TiTe$_{4}$ in #124 / r2SCAN+rVV10 / magnetic moment per formula unit 0.00 μB
La$_{2}$ScTiO$_{6}$ in #123 / PBE (remark: doubtful; another spin order may be lower) / magnetic moment 0.52 μB per formula unit
Bi$_{4}$Ti$_{3}$O$_{12}$ in #9 / r2SCAN+U / magnetic moment per formula unit 0.00 μB
BaLuRu$_{4}$Ge$_{4}$ in #123 / r2SCAN / total moment μ$_{tot}$ 0.00 μB per formula unit
KBaBiSnO6 in F-43m / r2SCAN / magnetic moment per formula unit 0.00 μB
Fe$_{3}$Pt$_{5}$ in #72 / r2SCAN / magnetic moment 11.80 μB per formula unit
MgAl$_{2}$Si$_{10}$O$_{24}$ in #1 / PBEsol / magnetic moment per formula unit 0.00 μB
ThURhPt3 in P-4m2 / r2SCAN / magnetic moment 0.00 μB per formula unit